DFT results

- NbScS4 in P2/c: MACE-MPA-0+D3(BJ) (machine-learned potential) cell volume V (Z = 2) 240.0 Å³, volume per atom 20.00 Å³
- SrNa4CS in P-6m2: r²SCAN cell volume V (Z = 1) 163.6 Å³
- Ti5HfZn4O16 in Cm: r²SCANh cell volume V (52 atoms) 576.2 Å³, volume per atom 11.08 Å³
- Heusler SnCuRh2 in Fm-3m: HSEsol cell volume V 225.8 Å³, number of atoms in the cell 16
- β-AgMgSb: CHGNet 0.3.0 (machine-learned potential) cell volume V 136.8 Å³, number of formula units Z 2
- AlIrHfMg in F-43m: rSCAN cell volume V 260.6 Å³, number of formula units Z 4
- Ga2Al2GeO8 in C2/m: r²SCAN cell volume V 272.2 Å³, number of atoms in the cell 26
- PtTa3 in P4/nmm: revTPSS cell volume V (8 atoms) 136.2 Å³
- ZrH in P4/nmm: vdW-DF3-opt2 cell volume V (Z = 2) 52.00 Å³, volume per atom 13.00 Å³
- Sr2CrO4 in P21/c: r²SCAN+U cell volume V 418.3 Å³, number of atoms in the cell 28
- LiCe2TiO6 in P21/c: r²SCAN+U cell volume V 236.8 Å³, number of atoms in the cell 20
- Ruddlesden-Popper RuBa2O4: HSE06 cell volume V (Z = 2) 208.5 Å³, volume per atom 14.89 Å³
- InK3Br4 in I4/mmm: PBEsol cell volume V (16 atoms) 557.5 Å³
- K2HSI in P2_1/m: r²SCAN+D3(BJ)-ATM cell volume V (Z = 2) 307.8 Å³, volume per atom 30.77 Å³
- Nb3TaY2Ge4 in C222: r²SCAN cell volume V (20 atoms) 389.5 Å³
- V4TaZr3Ge4 in I4mm: HSE06 cell volume V (24 atoms) 389.2 Å³
- Al2Ca3O5F2 in I4/mmm: HSEsol cell volume V 263.3 Å³, number of atoms in the cell 24
- Co5V4Sb5 in I-4: PBEsol cell volume V 461.3 Å³, number of formula units Z 2
- A-type Sc2O3: PBEsol cell volume V 54.03 Å³, number of atoms in the cell 5, volume per atom 10.81 Å³
- Be2La2O5 in C2/c: r²SCAN cell volume V 411.5 Å³, number of formula units Z 4
- HfGeO4 in I4_1/amd: PBEsol cell volume V (24 atoms) 278.3 Å³, volume per atom 11.60 Å³
- AlGaInSc in Pmmm: r²SCAN cell volume V 75.26 Å³, number of atoms in the cell 4, volume per atom 18.81 Å³
- Fe2Cu2Sr3O5S2 in I4/mmm: r²SCAN cell volume V 405.3 Å³, number of atoms in the cell 28
- C16H4Br4N4 in P-1: r²SCAN+D3(BJ) cell volume V 378.1 Å³, number of formula units Z 1
- Sn2In8O15 in C2/c: HSE06 cell volume V 1294 Å³, number of formula units Z 4, volume per atom 12.94 Å³
- Bi8Te3SeS2 in Pm: rev-vdW-DF2 cell volume V 446.5 Å³, number of formula units Z 1, volume per atom 31.90 Å³
- PtTi3 in Pm-3n: PBE cell volume V (8 atoms) 128.0 Å³
- V3Mn3O10 in P-1: r²SCAN+U cell volume V 184.5 Å³, number of formula units Z 1
- cubic HgTe in F-43m: rSCAN cell volume V 285.5 Å³, number of formula units Z 4
- Sn2Co2Ba in I4/mmm: PBEsol cell volume V (10 atoms) 220.1 Å³
- GaKH in C2/m: SevenNet-l3i5+D3(BJ) (machine-learned potential) cell volume V 255.2 Å³, number of atoms in the cell 12
- Al4CoPtRh2 in R-3m: HSE06 cell volume V (hexagonal axes) 317.1 Å³, number of atoms in the cell 24